formula & symmetry & case & method & remark & surface energy [J m⁻²] \\
\hline
Li2PrBO4 & I-42m & (101) surface & r2SCAN & may be polar & 1.5 \\
apatite-type Ba₂La₃Si₃O₁₂F & - & (11-21) facet, outermost layer F (out of LaOF), subsurface a half layer of Ba₂La₄, O, O, 2 O, O, LaO (out of LaOF) and SiO₂ & r2SCAN & - & 1.0 \\
monoclinic ordered SnSe₀.₅S₀.₅ & P2₁/m & (100) facet & r2SCAN & - & 0.1 \\
monoclinic Cu₂CdGeTeS₃ & Cm & (010) facet & r2SCAN & - & 0.5 \\
Ti6Co7Ga16 & I4/mmm & (001) surface & r2SCAN & - & 1.6 \\
Mg2Pd2In3 & C2/m & (100) surface, 4.6 Å film & r2SCAN+SOC & doubtful: it includes the strain energy of another functional's geometry & 1.0 \\
SbAsSe3 & Pnma & (101) surface & r2SCAN+rVV10 & - & 0.3 \\
monoclinic ordered Sc₂S₂.₅Se₀.₅ & C2/m & (010) facet, 3.7 Å film & N12-SX & doubtful: it includes the strain energy of another functional's geometry & 0.6 \\
orthorhombic MgZn₂S₂Se & Imm2 & (010) facet, 11.8 Å film & PBEsol & - & 0.5 \\
Sr4As2Te & I-42d & (321) surface & r2SCAN+rVV10 & - & 0.8 \\
ScMoSi & P-62m & (11-21) surface & r2SCAN & - & 1.9 \\
monoclinic Ba₃PdZn₂ & C2/m & (100) facet & r2SCAN & - & 0.2 \\